{"formula": "CuFeSc2O6", "sg": "C2/m", "xc": "r²SCAN+U", "unit cell volume (20 atoms) [Å³]": 218.6, "volume per atom [Å³]": 10.93}
{"formula": "TiF2", "sg": "Fm-3m", "xc": "GGA-PBEsol", "unit cell volume (12 atoms) [Å³]": 132.2}
{"formula": "CsCl-type SrTe", "sg": "Pm-3m", "xc": "DFT-LDA", "unit cell volume (Z = 1) [Å³]": 62.82, "volume per atom [Å³]": 31.41}
{"formula": "RaAg2SnS4", "sg": "I222", "xc": "GGA-PBEsol", "unit cell volume [Å³]": 403.2, "number of formula units Z": 2}
{"formula": "Na2Li4Co2O5", "sg": "Pmn21", "xc": "r²SCAN+U", "unit cell volume [Å³]": 294.3, "number of atoms in the cell": 26}
{"formula": "PbNb2GaSb2", "sg": "P-4m2", "xc": "r²SCAN", "unit cell volume [Å³]": 125.8, "number of atoms in the cell": 6}
{"formula": "TiCo4Al3", "sg": "I4/mmm", "xc": "r²SCAN", "unit cell volume (16 atoms) [Å³]": 189.6, "volume per atom [Å³]": 11.85}
{"formula": "GeBiInTe4", "sg": "I-4m2", "xc": "GGA-PBE", "unit cell volume (14 atoms) [Å³]": 460.8}
{"formula": "Sr2CaAl3", "sg": "P4/mmm", "xc": "revTPSS", "unit cell volume [Å³]": 170.2, "number of atoms in the cell": 6}
{"formula": "NaInS2", "sg": "I-42d", "xc": "PET-OMat-S (machine-learned potential)", "unit cell volume [Å³]": 441.2, "number of formula units Z": 4}
{"formula": "Pb2OSe", "sg": "I-42d", "xc": "GGA-PBEsol", "unit cell volume [Å³]": 457.8, "number of formula units Z": 4}
{"formula": "LiBiO3", "sg": "R32", "xc": "SevenNet-l3i5 (machine-learned potential)", "unit cell volume (hexagonal axes, Z = 12) [Å³]": 743.9, "volume per atom [Å³]": 12.40}